First-principles data

Q: What does r²SCAN give for Fe<sub>3</sub>Al<sub>2</sub>Si<sub>4</sub> (Cmcm, No. 63)?
A: The resistivity times mean free path along worst axis is 213 ×10⁻¹⁶ Ω m².

Task: estimate the r²SCAN result for Y3FeAg (P21/m).
Answer: resistivity times mean free path along worst axis 89.6 ×10⁻¹⁶ Ω m²